Task: estimate the r²SCAN result for V7Al45 [C2/m].
Answer: energy above the ground-state hull 17 meV atom⁻¹, cohesive energy per atom 3.90 eV/atom, DOS at E_F 0.38 per eV per atom, unenhanced Sommerfeld coefficient γ 46.3 mJ/(mol K²) and crystallographic density D_x 3.17 g/cm3
Experiment gives V7Al45 (C2/m) a density of 3.099 g/cm³ (X-ray).

Task: estimate the r²SCAN result for Gd3Os4Ge13 [Pm-3n].
Answer: energy above the ground-state hull 44 meV atom⁻¹, cohesive energy per atom 5.06 eV/atom, DOS at E_F 0.36 per eV per atom, unenhanced Sommerfeld coefficient γ 16.8 mJ/(mol K²), crystallographic density D_x 9.74 g/cm3 and ΔE_f with SOC -0.309 eV/atom

Task: estimate the PBEsol+DMFT result for ReCrB2 [Amm2].
Answer: Sommerfeld constant 7.368 mJ/(mol K²)

Q: What does r²SCAN give for Ca2RuZn3 [R-3m]?
A: The energy above the ground-state hull is 0.0 meV atom⁻¹, the cohesive energy per atom is 2.74 eV/atom, the DOS at E_F is 0.46 per eV per atom, the unenhanced Sommerfeld coefficient γ is 6.54 mJ/(mol K²) and the crystallographic density D_x is 5.62 g/cm3.

Task: estimate the r²SCAN+U result for Sr3Cr2Ge3O12 garnet.
Answer: S_vib(50 K) 16 J/(mol K), S_vib(100 K) 76 J/(mol K), S_vib(200 K) 224 J/(mol K), S_vib(298 K) 358 J/(mol K), S_vib(600 K) 654 J/(mol K) and S_vib(1000 K) 894 J/(mol K)

Task: estimate the PBEsol+DMFT result for TiInSeS [R3m].
Answer: Sommerfeld constant 7.124 mJ/(mol K²)

Task: estimate the PBEsol+DMFT result for TiGaBr6 [R-3].
Answer: Sommerfeld constant 8.784 mJ/(mol K²)

Task: estimate the r²SCAN result for Y2Rh2Cu [C2/c].
Answer: energy above the ground-state hull 53 meV atom⁻¹, cohesive energy per atom 5.26 eV/atom, DOS at E_F 0.45 per eV per atom, unenhanced Sommerfeld coefficient γ 5.30 mJ/(mol K²) and crystallographic density D_x 7.74 g/cm3

Task: estimate the r²SCAN result for CoRh2Pd [R3m].
Answer: energy above the ground-state hull 42 meV atom⁻¹, cohesive energy per atom 4.90 eV/atom, DOS at E_F 0.96 per eV per atom, unenhanced Sommerfeld coefficient γ 9.08 mJ/(mol K²) and crystallographic density D_x 11.41 g/cm3

Task: estimate the r²SCAN result for Nb3CrGa2C2 [P3m1].
Answer: energy above the ground-state hull 55 meV atom⁻¹, cohesive energy per atom 5.92 eV/atom, DOS at E_F 0.40 per eV per atom, unenhanced Sommerfeld coefficient γ 7.44 mJ/(mol K²) and crystallographic density D_x 7.38 g/cm3

Task: estimate the r²SCAN+rVV10 result for Ag2PtF6 [R-3].
Answer: S_vib(50 K) 44.1 J/(mol K), S_vib(100 K) 105.3 J/(mol K), S_vib(200 K) 203.4 J/(mol K), S_vib(298 K) 274.5 J/(mol K), S_vib(600 K) 418.5 J/(mol K) and S_vib(1000 K) 529.2 J/(mol K)

Task: estimate the r²SCAN result for Mg5Ni6Ga [Immm].
Answer: energy above the ground-state hull 68 meV atom⁻¹, cohesive energy per atom 3.44 eV/atom, DOS at E_F 0.35 per eV per atom, unenhanced Sommerfeld coefficient γ 10.1 mJ/(mol K²) and crystallographic density D_x 5.63 g/cm3

Q: What does r²SCAN give for Ti4NbN2 [R-3m]?
A: The energy above the ground-state hull is 81 meV atom⁻¹, the cohesive energy per atom is 6.13 eV/atom, the DOS at E_F is 0.55 per eV per atom, the unenhanced Sommerfeld coefficient γ is 9.10 mJ/(mol K²) and the crystallographic density D_x is 5.58 g/cm3.

Task: estimate the r²SCAN result for Sr2Ni2ZrS5 [C2/m].
Answer: Cv (T = 50 K) 67 J/(mol K), Cv (T = 100 K) 146 J/(mol K), Cv (T = 200 K) 211 J/(mol K), Cv (T = 298 K) 231 J/(mol K), Cv (T = 600 K) 245 J/(mol K) and Cv (T = 1000 K) 248 J/(mol K)

Task: estimate the PBEsol+DMFT result for NbN (niobium(III) nitride) [Pm-3m].
Answer: Sommerfeld constant 4.616 mJ/(mol K²)
When NbN (phase not stated) is measured, the Sommerfeld coefficient is 2.6 mJ/(mol K²) (low-temperature specific heat).

Task: estimate the PBEsol+DMFT result for the LiRuO3(11-20) surface [R-3c] (slab thickness = 10.1 Å).
Answer: Sommerfeld constant 8.115 mJ/(mol K²)